1. Hf3Ge (P42/n, No. 86), calculated at 300 K: r²SCAN (remark: metallic, and in good metals electrons carry most of the heat; the lattice part leaves out scattering by electrons, so may be too high) a-axis lattice thermal conductivity 2.1 W/(m K), lattice thermal conductivity along [010] 2.1 W/(m K), lattice thermal conductivity along the c axis 3.0 W/(m K)
2. SrLaAgTe2Se (Cmcm, No. 63), calculated at 300 K: r2SCAN+rVV10 phonon thermal conductivity 1.3 W/(m K), lattice thermal conductivity κ_pure of isotopically pure material 1.4 W/(m K), phonon thermal conductivity for a grain size of 100 nm 1.0 W/(m K), thermal diffusivity α (lattice only) 1.0 mm²/s, CV/V 1.33 MJ/(m³ K), Cv-weighted anharmonic phonon linewidth as % of frequency 2.5
3. Cu2MgO4 (I41/amd, No. 141), calculated at 300 K: r²SCAN phonon thermal conductivity 26 W/(m K), lattice thermal conductivity κ_pure of isotopically pure material 27 W/(m K), phonon thermal conductivity for a grain size of 100 nm 17 W/(m K), thermal diffusivity α (lattice only) 9.7 mm²/s, CV/V 2.70 MJ/(m³ K), Cv-weighted anharmonic phonon linewidth as % of frequency 0.98
4. MgInRhO4 (P4122, No. 91), calculated at 600 K: r²SCAN a-axis lattice thermal conductivity 9.9 W/(m K), lattice thermal conductivity along [010] 9.9 W/(m K), lattice thermal conductivity along the c axis 12 W/(m K)
5. trigonal lithium metaniobate, calculated at 300 K: r²SCAN a-axis lattice thermal conductivity 4.1 W/(m K), lattice thermal conductivity along [010] 4.1 W/(m K), lattice thermal conductivity along the c axis 5.5 W/(m K); vs measured: thermal conductivity 4.5 W/(m K) (single crystal, in the basal plane, 300 K), thermal conductivity 4.4 W/(m K) (single crystal, along c, 300 K)
6. perovskite holmium scandium oxide, calculated at 300 K: r²SCAN phonon thermal conductivity 2.7 W/(m K), lattice thermal conductivity κ_pure of isotopically pure material 2.7 W/(m K), phonon thermal conductivity for a grain size of 100 nm 2.1 W/(m K), thermal diffusivity α (lattice only) 1.0 mm²/s, CV/V 2.70 MJ/(m³ K), Cv-weighted anharmonic phonon linewidth as % of frequency 4.2
7. Y3AgSiS7 (P63, No. 173), calculated at 600 K: r²SCAN a-axis lattice thermal conductivity 0.77 W/(m K), lattice thermal conductivity along [010] 0.77 W/(m K), lattice thermal conductivity along the c axis 1.4 W/(m K)
8. Y2MnSnO6 (R3, No. 146), calculated at 300 K: r2SCAN+U a-axis lattice thermal conductivity 7.5 W/(m K), lattice thermal conductivity along [010] 7.5 W/(m K), lattice thermal conductivity along the c axis 7.1 W/(m K)
9. V2O3F (Cmcm, No. 63), calculated at 300 K: r2SCAN+U phonon thermal conductivity 21 W/(m K), lattice thermal conductivity κ_pure of isotopically pure material 21 W/(m K), phonon thermal conductivity for a grain size of 100 nm 13 W/(m K), thermal diffusivity α (lattice only) 7.2 mm²/s, CV/V 2.85 MJ/(m³ K), Cv-weighted anharmonic phonon linewidth as % of frequency 1.0
10. ramsdellite titanium(IV) oxide, calculated at 300 K: r²SCAN a-axis lattice thermal conductivity 4.3 W/(m K), lattice thermal conductivity along [010] 11 W/(m K), lattice thermal conductivity along the c axis 5.2 W/(m K); vs measured: TiO2 (rutile, P42/mnm): thermal conductivity 9 W/(m K) (in the basal plane, 273 K), thermal conductivity 13 W/(m K) (along c, 273 K)
11. BaMnO2Se (Cmcm, No. 63), calculated at 300 K: r²SCAN phonon thermal conductivity 8.3 W/(m K), lattice thermal conductivity κ_pure of isotopically pure material 8.4 W/(m K), phonon thermal conductivity for a grain size of 100 nm 6.6 W/(m K), thermal diffusivity α (lattice only) 4.9 mm²/s, CV/V 1.68 MJ/(m³ K), Cv-weighted anharmonic phonon linewidth as % of frequency 1.7
12. DyNi(SO4)(OH)3 (Pnma), at 300 K: r2SCAN+U phonon thermal conductivity 1.4 W/(m K), lattice thermal conductivity κ_pure of isotopically pure material 1.4 W/(m K), phonon thermal conductivity for a grain size of 100 nm 1.2 W/(m K), thermal diffusivity α (lattice only) 0.57 mm²/s, CV/V 2.47 MJ/(m³ K)
13. KAlAs2O7 (P-1), at 300 K: r²SCAN a-axis lattice thermal conductivity 2.1 W/(m K), lattice thermal conductivity along [010] 2.2 W/(m K), lattice thermal conductivity along the c axis 2.0 W/(m K)
14. MgNiO2 (R-3m, No. 166), calculated at 300 K: r2SCAN+U phonon thermal conductivity 25 W/(m K), lattice thermal conductivity κ_pure of isotopically pure material 27 W/(m K), phonon thermal conductivity for a grain size of 100 nm 15 W/(m K), thermal diffusivity α (lattice only) 7.2 mm²/s, CV/V 3.47 MJ/(m³ K), Cv-weighted anharmonic phonon linewidth as % of frequency 1.1
15. ZrS3 (zirconium trisulphide) (P21/m, No. 11), calculated at 600 K: r2SCAN+rVV10 a-axis lattice thermal conductivity 5.2 W/(m K), lattice thermal conductivity along [010] 10 W/(m K), lattice thermal conductivity along the c axis 0.95 W/(m K)
16. Sr3Al2P4 (C2/c, No. 15), calculated at 300 K: r²SCAN phonon thermal conductivity 2.6 W/(m K), lattice thermal conductivity κ_pure of isotopically pure material 2.6 W/(m K), phonon thermal conductivity for a grain size of 100 nm 1.6 W/(m K), thermal diffusivity α (lattice only) 1.7 mm²/s, CV/V 1.50 MJ/(m³ K), Cv-weighted anharmonic phonon linewidth as % of frequency 1.7
17. AgCuIn2Te4 (I-42m, No. 121), calculated at 300 K: r2SCAN+rVV10 a-axis lattice thermal conductivity 3.1 W/(m K), lattice thermal conductivity along [010] 3.1 W/(m K), lattice thermal conductivity along the c axis 2.8 W/(m K)
18. Tl3PO4 (P63), at 300 K: r²SCAN a-axis lattice thermal conductivity 0.49 W/(m K), lattice thermal conductivity along [010] 0.49 W/(m K)
19. Y2ZrS5 (Pnma, No. 62), calculated at 300 K: r²SCAN a-axis lattice thermal conductivity 2.8 W/(m K), lattice thermal conductivity along [010] 3.6 W/(m K), lattice thermal conductivity along the c axis 3.5 W/(m K)
20. Sr2Pd3O8 (R-3m, No. 166), calculated at 600 K: r²SCAN a-axis lattice thermal conductivity 10 W/(m K), lattice thermal conductivity along [010] 10 W/(m K), lattice thermal conductivity along the c axis 6.8 W/(m K)
21. La5O2NS4 (C2/m), at 300 K: r²SCAN phonon thermal conductivity 3.0 W/(m K), lattice thermal conductivity κ_pure of isotopically pure material 3.0 W/(m K), phonon thermal conductivity for a grain size of 100 nm 2.1 W/(m K), thermal diffusivity α (lattice only) 1.8 mm²/s, CV/V 1.68 MJ/(m³ K), Cv-weighted anharmonic phonon linewidth as % of frequency 2.2
22. Cs2PdI2Br4 (I4/mmm, No. 139), calculated at 300 K: r2SCAN+rVV10 phonon thermal conductivity 0.45 W/(m K), lattice thermal conductivity κ_pure of isotopically pure material 0.45 W/(m K), phonon thermal conductivity for a grain size of 100 nm 0.42 W/(m K), thermal diffusivity α (lattice only) 0.39 mm²/s, CV/V 1.16 MJ/(m³ K), Cv-weighted anharmonic phonon linewidth as % of frequency 6.8
23. Y3GaO6 (Cmc21, No. 36), calculated at 300 K: r²SCAN a-axis lattice thermal conductivity 5.6 W/(m K), lattice thermal conductivity along [010] 4.3 W/(m K), lattice thermal conductivity along the c axis 7.2 W/(m K)
24. NbAu2 (P6/mmm, No. 191), calculated at 600 K: r²SCAN (remark: These force constants put the top of the spectrum at 198 cm⁻¹, where frozen waves give 189, so the fit is doubtful; metallic, and in good metals electrons carry most of the heat; by PBEsol + spin-orbit coupling, their part is 53 W/(m K) at 300 K; the lattice part leaves out scattering by electrons, so may be too high) phonon thermal conductivity 5.1 W/(m K), lattice thermal conductivity κ_pure of isotopically pure material 5.1 W/(m K), phonon thermal conductivity for a grain size of 100 nm 4.4 W/(m K), thermal diffusivity α (lattice only) 2.1 mm²/s, CV/V 2.39 MJ/(m³ K), Cv-weighted anharmonic phonon linewidth as % of frequency 2.6
25. Ba2CrNbO6 (P63/mmc, No. 194), calculated at 300 K: r2SCAN+U a-axis lattice thermal conductivity 5.3 W/(m K), lattice thermal conductivity along [010] 5.3 W/(m K), lattice thermal conductivity along the c axis 4.9 W/(m K)
26. CaCoGe2O6 (C2/c, No. 15), calculated at 600 K: r2SCAN+U phonon thermal conductivity 2.9 W/(m K), lattice thermal conductivity κ_pure of isotopically pure material 2.9 W/(m K), phonon thermal conductivity for a grain size of 100 nm 2.5 W/(m K), thermal diffusivity α (lattice only) 0.90 mm²/s, CV/V 3.17 MJ/(m³ K), Cv-weighted anharmonic phonon linewidth as % of frequency 4.4
27. BaBiO(BO3) (C2/m), at 300 K: r²SCAN phonon thermal conductivity 1.8 W/(m K), lattice thermal conductivity κ_pure of isotopically pure material 1.9 W/(m K), phonon thermal conductivity for a grain size of 100 nm 1.6 W/(m K), thermal diffusivity α (lattice only) 0.95 mm²/s, CV/V 1.94 MJ/(m³ K), Cv-weighted anharmonic phonon linewidth as % of frequency 4.2
28. Sr2GeAsN (P21/m), at 600 K: r²SCAN phonon thermal conductivity 1.3 W/(m K), lattice thermal conductivity κ_pure of isotopically pure material 1.3 W/(m K), phonon thermal conductivity for a grain size of 100 nm 1.2 W/(m K), thermal diffusivity α (lattice only) 0.77 mm²/s, CV/V 1.71 MJ/(m³ K), Cv-weighted anharmonic phonon linewidth as % of frequency 4.8
29. NiGa2S4 (nickel thiogallate) (P-3m1, No. 164), calculated at 600 K: r2SCAN+rVV10 phonon thermal conductivity 8.4 W/(m K), lattice thermal conductivity κ_pure of isotopically pure material 8.5 W/(m K), phonon thermal conductivity for a grain size of 100 nm 5.3 W/(m K), thermal diffusivity α (lattice only) 4.1 mm²/s, CV/V 2.07 MJ/(m³ K), Cv-weighted anharmonic phonon linewidth as % of frequency 1.9
30. AuRhO2 (P63/mmc), at 600 K: r²SCAN phonon thermal conductivity 29 W/(m K), lattice thermal conductivity κ_pure of isotopically pure material 30 W/(m K), phonon thermal conductivity for a grain size of 100 nm 18 W/(m K), thermal diffusivity α (lattice only) 9.8 mm²/s, CV/V 3.02 MJ/(m³ K), Cv-weighted anharmonic phonon linewidth as % of frequency 1.1
31. Ba3YInS6 (R-3c, No. 167), calculated at 600 K: r2SCAN+rVV10 phonon thermal conductivity 1.1 W/(m K), lattice thermal conductivity κ_pure of isotopically pure material 1.1 W/(m K), phonon thermal conductivity for a grain size of 100 nm 0.92 W/(m K), thermal diffusivity α (lattice only) 0.71 mm²/s, CV/V 1.54 MJ/(m³ K), Cv-weighted anharmonic phonon linewidth as % of frequency 5.8
32. Ba11In6O3 (I4/mcm, No. 140), calculated at 300 K: r²SCAN (remark: metallic, and in good metals electrons carry most of the heat; the lattice part leaves out scattering by electrons, so may be too high) phonon thermal conductivity 0.63 W/(m K), lattice thermal conductivity κ_pure of isotopically pure material 0.63 W/(m K), phonon thermal conductivity for a grain size of 100 nm 0.54 W/(m K), thermal diffusivity α (lattice only) 0.52 mm²/s, CV/V 1.21 MJ/(m³ K), Cv-weighted anharmonic phonon linewidth as % of frequency 6.7